SrCu<sub>3</sub>O<sub>4</sub> [Cmmm] | PBEsol+SOC (remark: other calculations of this phase find no net moment) | total magnetic moment: 0.51 μB/formula unit
cesium manganese iodide [P6<sub>3</sub>/mmc] | revTPSS | net moment per formula unit: 0.00 μB
Nb3Fe3B [Fd-3m] | r2SCAN | total spin moment: 6.0 μB/formula unit
MnAu<sub>3</sub> [Pm-3m] | r2SCAN | magnetic moment: 0.00 μB per formula unit
ZrIr<sub>2</sub>Pt [P4/mmm] | r2SCAN | net moment: 0.00 μB/formula unit
TiCo6Ga5 [Cmmm] | r2SCAN | net moment: 0.00 μB/formula unit
La<sub>3</sub>O<sub>4</sub> [R-3m] | r2SCAN | magnetic moment: 0.00 μB/formula unit
Cu<sub>4</sub>CoSn<sub>2</sub>S<sub>7</sub> [C2] | HSE06 (remark: not the ground state) | total spin moment per formula unit: 3.00 μB